Computed values

Compound; Space group; System; Theory; Remark; Result
chalcopyrite zinc tin phosphide (ZnSnP2); I4̄2d; -; r²SCAN; -; "isochoric heat capacity CV at T = 50 K 24.4 J/(mol K); isochoric heat capacity CV at T = 100 K 50.0 J/(mol K); isochoric heat capacity CV at T = 200 K 78.8 J/(mol K); isochoric heat capacity CV at T = 298 K 89.2 J/(mol K); isochoric heat capacity CV at T = 600 K 96.8 J/(mol K); isochoric heat capacity CV at T = 1000 K 98.8 J/(mol K)"
Rh₄CuZn₅; P4/mmm; -; r²SCAN; -; "formation energy relative to the convex hull 29 meV per atom; crystal binding energy relative to isolated atoms 3.69 eV atom⁻¹; density of states at the Fermi energy 0.36 per eV per atom; Sommerfeld parameter γ from the bare DOS at EF 8.5 mJ/(mol K²); mass per unit volume 10.13 g/cm3"
SrNi₂BiSb; P2₁/m; -; r²SCAN; -; "formation energy relative to the convex hull 60 meV per atom; crystal binding energy relative to isolated atoms 3.64 eV atom⁻¹; density of states at the Fermi energy 0.55 per eV per atom; Sommerfeld parameter γ from the bare DOS at EF 6.50 mJ/(mol K²); mass per unit volume 8.22 g/cm3; ΔEf with SOC -0.428 eV atom⁻¹"
FeCo₃B₄; Pm; uniaxially strained by -1.5% along [010]; PBEsol+DMFT; -; γ 29.416 mJ/(mol K²)
NiMnI6; C2/m; -; r2SCAN+U+rVV10; -; "formation energy relative to the convex hull 149 meV per atom; density of states at the Fermi energy 0.51 per eV per atom; Sommerfeld parameter γ from the bare DOS at EF 9.60 mJ/(mol K²); mass per unit volume 5.43 g/cm3; ΔEf with SOC -0.283 eV atom⁻¹"
ordered Hf₀.₅Ti₁.₅As; I4mm; -; r²SCAN; -; "formation energy relative to the convex hull 16 meV per atom; crystal binding energy relative to isolated atoms 5.31 eV atom⁻¹; density of states at the Fermi energy 0.50 per eV per atom; Sommerfeld parameter γ from the bare DOS at EF 3.51 mJ/(mol K²); mass per unit volume 7.86 g/cm3; ΔEf with SOC -0.951 eV atom⁻¹"
Ca₃Pd₂Zn₇; R3̄m; -; r²SCAN; -; "formation energy relative to the convex hull 39 meV per atom; crystal binding energy relative to isolated atoms 2.48 eV atom⁻¹; density of states at the Fermi energy 0.48 per eV per atom; Sommerfeld parameter γ from the bare DOS at EF 13.7 mJ/(mol K²); mass per unit volume 5.96 g/cm3"
Y₄Ag₃; I4/mmm; -; r²SCAN; -; "formation energy relative to the convex hull 70 meV per atom; crystal binding energy relative to isolated atoms 3.79 eV atom⁻¹; density of states at the Fermi energy 0.68 per eV per atom; Sommerfeld parameter γ from the bare DOS at EF 11.13 mJ/(mol K²); mass per unit volume 6.32 g/cm3"
SrPdIn; P6̄2m; -; r²SCAN; -; "formation energy relative to the convex hull 32 meV per atom; crystal binding energy relative to isolated atoms 3.45 eV atom⁻¹; density of states at the Fermi energy 0.64 per eV per atom; Sommerfeld parameter γ from the bare DOS at EF 4.56 mJ/(mol K²); mass per unit volume 6.88 g/cm3"
molybdenum triselenide (MoSe3); P6₃22; -; PBEsol+DMFT; doubtful: the cell's symmetry or starting geometry may have kept it from a lower structure; γ 5.340 mJ/(mol K²)
CrNbO4; P-421m; -; a learned potential, harmonic, on a structure that the potential relaxed and DFT didn't; -; "ω_upper/ω_lower of the lowest phonon gap (MLIP, 1 if none) 1; ZPE (MLIP) 74.6 meV per atom; vibrational entropy at 298 K from a machine-learning potential 96.0 J/(mol K)"
Mg₄RhPd₂Ag; R3̄m; (112̄0) plane strained biaxially by -1.5%; PBEsol+DMFT; -; γ 9.216 mJ/(mol K²)
Ti₅GaSn₂; I4/mcm; -; r²SCAN; -; "formation energy relative to the convex hull 0.0 meV per atom; crystal binding energy relative to isolated atoms 4.56 eV atom⁻¹; density of states at the Fermi energy 0.91 per eV per atom; Sommerfeld parameter γ from the bare DOS at EF 17.12 mJ/(mol K²); mass per unit volume 6.34 g/cm3; ΔEf with SOC -0.460 eV atom⁻¹"
columbite-type magnesium niobate (MgNb2O6); -; -; r2SCAN, quasi-harmonic to first order, at constant pressure, with the electrons' part, if any; -; r2SCAN isobaric heat capacity at 300 K 167.4 J/(mol K)
RuCo8; I4/mmm; -; PBEsol+DMFT; -; γ 95.94 mJ/(mol K²)
HoMgNi2As2; P63/mmc; -; r2SCAN+DMFT at 600 K with a fixed double counting; 4f levels left out; "share of the density of states projected onto magnetic ions at the poorer gap edge in dynamical mean-field theory (0 if there is no gap or a wide band sets it) 0.00 %; electronic heat capacity coefficient by DMFT 7.176 mJ/(mol K²)"
ScNiSn(110) surface; F4̄3m; 4.3 Å thick film; PBEsol+DMFT; -; γ 9.057 mJ/(mol K²)
La₇Pt₅Ag; Cmcm; -; r²SCAN; -; "formation energy relative to the convex hull 32 meV per atom; crystal binding energy relative to isolated atoms 5.54 eV atom⁻¹; density of states at the Fermi energy 0.66 per eV per atom; Sommerfeld parameter γ from the bare DOS at EF 20.3 mJ/(mol K²); mass per unit volume 8.97 g/cm3; ΔEf with SOC -0.977 eV atom⁻¹"
RuAsP; P2/m; -; r²SCAN; -; "isochoric heat capacity CV at T = 50 K 7.5 J/(mol K); isochoric heat capacity CV at T = 100 K 30.3 J/(mol K); isochoric heat capacity CV at T = 200 K 56.4 J/(mol K); isochoric heat capacity CV at T = 298 K 65.4 J/(mol K); isochoric heat capacity CV at T = 600 K 72.3 J/(mol K); isochoric heat capacity CV at T = 1000 K 73.8 J/(mol K)"
Hf₃Ge₂; P4/mbm; -; r2SCAN, harmonic, at constant volume; -; Cv (r2SCAN, harmonic, T = 298 K) 119.0 J/(mol K)
Dy5Ge3B; P63/mcm; -; r²SCAN; -; "formation energy relative to the convex hull 152 meV per atom; density of states at the Fermi energy 0.76 per eV per atom; Sommerfeld parameter γ from the bare DOS at EF 16.20 mJ/(mol K²); mass per unit volume 8.50 g/cm3"
Rh₆ZnIn₅; Cmmm; -; r²SCAN; -; "formation energy relative to the convex hull 0.0 meV per atom; crystal binding energy relative to isolated atoms 4.36 eV atom⁻¹; density of states at the Fermi energy 0.21 per eV per atom; Sommerfeld parameter γ from the bare DOS at EF 6.0 mJ/(mol K²); mass per unit volume 10.92 g/cm3"
MnFePd6; P4/mmm; -; r²SCAN; -; "formation energy relative to the convex hull 0.0 meV per atom; crystal binding energy relative to isolated atoms 4.33 eV atom⁻¹; density of states at the Fermi energy 0.65 per eV per atom; Sommerfeld parameter γ from the bare DOS at EF 12.24 mJ/(mol K²); mass per unit volume 10.66 g/cm3"
La₂Ni₃Ga₄Al; P4̄m2; -; r²SCAN; -; "formation energy relative to the convex hull 87 meV per atom; crystal binding energy relative to isolated atoms 4.26 eV atom⁻¹; density of states at the Fermi energy 0.64 per eV per atom; Sommerfeld parameter γ from the bare DOS at EF 15.1 mJ/(mol K²); mass per unit volume 7.00 g/cm3"
Y₂FeC₂; C2/m; -; PBEsol+DMFT; -; γ 19.910 mJ/(mol K²)
Li₄CaEuGe₂; Pmm2; -; r²SCAN; -; "formation energy relative to the convex hull 1 meV per atom; crystal binding energy relative to isolated atoms 2.79 eV atom⁻¹; density of states at the Fermi energy 0.34 per eV per atom; Sommerfeld parameter γ from the bare DOS at EF 6.48 mJ/(mol K²); mass per unit volume 3.52 g/cm3"
MgCo3B2; P6/mmm; -; r2SCAN, harmonic, at constant volume; -; Cv (r2SCAN, harmonic, T = 298 K) 117.0 J/(mol K)
Cu6GeNbS8; P63mc; -; r²SCAN; -; "formation energy relative to the convex hull 21 meV per atom; crystal binding energy relative to isolated atoms 4.13 eV atom⁻¹; density of states at the Fermi energy 0.43 per eV per atom; Sommerfeld parameter γ from the bare DOS at EF 16.2 mJ/(mol K²); mass per unit volume 4.41 g/cm3"
Mn₂FeNi; Cmmm; -; PBEsol+DMFT; -; γ 42.72 mJ/(mol K²)
CuIn₂; Fm3̄m; -; r²SCAN; -; "formation energy relative to the convex hull 0.0 meV per atom; crystal binding energy relative to isolated atoms 2.98 eV atom⁻¹; density of states at the Fermi energy 0.32 per eV per atom; Sommerfeld parameter γ from the bare DOS at EF 2.25 mJ/(mol K²); mass per unit volume 7.81 g/cm3"
Mn₂Fe₃Pt₃; R3m; at 12 gigapascals; PBEsol+DMFT; -; γ 101.92 mJ/(mol K²)
Cd₁₁Zn₄AlPTe₁₅; Cm; element: P; r2SCAN, harmonic; -; "r2SCAN ratio of the top to the bottom of the first phonon gap (1 if gapless) 1.55; r2SCAN ZPE 21.5 meV per atom; r2SCAN vibrational entropy at 298 K 1430 J/(mol K); phosphorus phonon band centre ωav (r2SCAN) 286 cm^-1; r²SCAN average force constant of phosphorus 163 N/m; one-dimensional root-mean-square displacement of phosphorus at 0 K from r2SCAN 0.0527 Å"